Simulation summary

Compound; Symmetry; Theory; Result
orthorhombic K2GeAs2; Ibam; HSE06+D3; "unit-cell volume 575.6 Å³; number of formula units Z 4"
rhombohedral GaCu2AuLu4; R-3m; GGA-PBEsol; "volume of the unit cell (hexagonal axes, 24 atoms) 474.0 Å³; volume per atom 19.75 Å³"
monoclinic V4Ni5ZnO16; C2/m; HSE06 hybrid DFT; "cell volume V 559.8 Å³; number of atoms in the cell 52"
orthorhombic CdBeSe2; Pmc21; PET-OMAD-S (machine-learned potential); unit cell volume (Z = 2) 175.2 Å³
Cs2CdGeS4; I-4; SCAN+rVV10; "volume of the conventional unit cell 479.5 Å³; number of atoms in the cell 16"
tetragonal BiYO4; I41/amd; r2SCAN meta-GGA; cell volume V (Z = 4) 373.9 Å³
rhombohedral AlScY2S6; R3; DFT-LDA; volume of the conventional unit cell (hexagonal axes, 30 atoms) 622.5 Å³
rhombohedral TlCa2IO6; R3; HSE06 hybrid DFT; cell volume (hexagonal axes, Z = 3) 467.2 Å³
IrPd3B2; C2/m; r2SCAN meta-GGA; "unit-cell volume 304.1 Å³; number of atoms in the cell 24; volume per atom 12.67 Å³"
trigonal Sn4RuTe2; P-3m1; GGA-PBEsol; "unit-cell volume 185.6 Å³; number of formula units Z 1"
Mg2Ge3; C2/m; DFT-LDA; "unit cell volume 187.4 Å³; number of formula units Z 2"
Sc2CdH2; I4/mmm; r2SCAN meta-GGA; "cell volume (Z = 2) 139.5 Å³; volume per atom 13.95 Å³"
monoclinic Ni2B (dinickel boride); C2/m; GGA-PBEsol; "conventional cell volume 104.2 Å³; number of atoms in the cell 12"
monoclinic Fe2LiF7; C2/c; r2SCAN+U; "unit cell volume (Z = 4) 539.6 Å³; volume per atom 13.49 Å³"
monoclinic Bi2HgO4; C2/m; HSE06 hybrid DFT; volume of the conventional unit cell (14 atoms) 273.9 Å³
monoclinic NiTa3Si4; Pm; GGA-PBEsol; "volume of the conventional unit cell 115.1 Å³; number of formula units Z 1"
hexagonal Bi2KRbCs4; P-6m2; GGA-PBEsol; "cell volume 417.3 Å³; number of formula units Z 1"
orthorhombic ZnCuHfMg; Imm2; PET-MAD-S 1.6 (machine-learned potential); conventional cell volume (8 atoms) 129.7 Å³
monoclinic MgC2 (magnesium acetylide); C2/m; HSE06 hybrid DFT; volume of the unit cell (Z = 4) 145.2 Å³
tetragonal Cu2ZnSnS4 (CZTS); I-4; PBEsol+D3(BJ); unit cell volume (16 atoms) 303.9 Å³
hexagonal Ir2Sc2FeNa3O9; P63/mmc; r2SCAN meta-GGA; "unit cell volume 383.9 Å³; number of atoms in the cell 34"
double perovskite NbScBa2O6; -; GAM; "cell volume (Z = 4) 578.7 Å³; volume per atom 14.47 Å³"
tetragonal CuRh2Ni; P4mm; r2SCAN meta-GGA; volume of the unit cell (Z = 1) 49.96 Å³
rhombohedral AuSb7Te2; R-3m; GGA-PBEsol; "unit cell volume (hexagonal axes) 834.3 Å³; number of formula units Z 3"